We ran r²SCAN on Cu2In3Ga in P-4m2 and found that its convex hull distance ΔE_hull is 28 meV/atom, its atomisation energy per atom is 3.03 eV atom⁻¹, its D(E_F) is 0.31 per eV per atom, its Sommerfeld constant without mass enhancement is 4.44 mJ/(mol K²) and its ρ_calc is 7.63 g cm⁻³.